Computed values

Task: estimate the r2SCAN result for the (010) surface of Sc5Ge4 (space group Pnma).
Answer: oxygen adsorption energy calculated with the r²SCAN functional -2.68 eV

Q: What does r2SCAN give for a (0001) slab of Pd3AgAu5 (space group P31m, trigonal) (slab: large)?
A: The oxygen adsorption energy calculated with the r²SCAN functional is 2.43 eV, the energy of adsorption of OOH (r²SCAN meta-GGA) is 4.31 eV and the E_ads(O) − E_ads(OOH) (r²SCAN) is -1.89 eV.